Calculated properties

1. Fe3Ni3Se5S3 in Cm, No. 8: r2SCAN total magnetic moment per formula unit 0.21 μB
2. Ni2VZrSi4 in P4mm, No. 99: r2SCAN (remark: another spin order may be lower) net magnetic moment 1.33 μB/formula unit
3. LiCuCl4 in P21/c: r2SCAN+U+rVV10 net moment 0.00 μB per formula unit
4. rutile MnF2 in P42/mnm: mBJ (remark: not the ground state) net magnetic moment 5.00 μB per formula unit
5. PbRh3CsSe2 in R-3m, No. 166: r2SCAN net magnetic moment 0.00 μB per formula unit
6. Tl2BrCl in Amm2, No. 38: r2SCAN+rVV10 magnetic moment 0.00 μB per formula unit
7. CaTbAl4 in F-43m: r2SCAN (remark: 4f moments left out) total spin moment 0.00 μB/formula unit
8. Ni6PtPd in P4/mmm, No. 123: PBEsol (remark: doubtful) total spin moment 4.98 μB per formula unit
9. FeCsF6 in Cmmm, No. 65: r2SCAN+U net magnetic moment per formula unit 0.00 μB
10. Li3AsSe3 in R3m, No. 160: HSEsol total spin moment 0.00 μB/formula unit
11. Cu2RbBr3 in Cmcm, No. 63: r2SCAN total magnetic moment 0.00 μB per formula unit
12. Th2ReTcAl2 in C2/m: r2SCAN+rVV10 net magnetic moment 0.00 μB/formula unit
13. Sc25Pt4Au21Sn21Sb4 in R3m: r2SCAN+rVV10 magnetic moment per formula unit 0.00 μB
14. Cr2Ag7F9 in P-3, No. 147: r2SCAN total spin moment 0.00 μB/formula unit
15. TaSbO4 in P-1: r2SCAN total magnetic moment per formula unit 0.00 μB
16. BaMgTe2 in I-42d: HSE06+D3 net moment per formula unit 0.00 μB
17. PbRaF6 in R-3, No. 148: r2SCAN total spin moment 0.00 μB/formula unit
18. AgNiRhIr in Cmm2, No. 35: BLYP (remark: another spin order may be lower) magnetic moment per formula unit 1.16 μB
19. V2SSe2Te in P3m1, No. 156: r2SCAN+rVV10+SOC (remark: another spin order may be lower) magnetic moment 2.4 μB per formula unit
20. AuAg2LiSi2P4 in C2, No. 5: r2SCAN magnetic moment per formula unit 0.00 μB
21. ScYTi2O6 in P3m1, No. 156: PBE (remark: another spin order may be lower) magnetic moment per formula unit 2.00 μB
22. ReCu2O5 in C2/m, No. 12: r2SCAN (remark: the magnetic order is undecided) net moment 1.00 μB/formula unit
23. Ni2NbMg in Fm-3m, No. 225: r2SCAN net moment 0.4 μB per formula unit
24. Sc2Co2Se5 in P3m1, No. 156: r2SCAN+rVV10 (remark: the magnetic order is undecided) net magnetic moment per formula unit 0.00 μB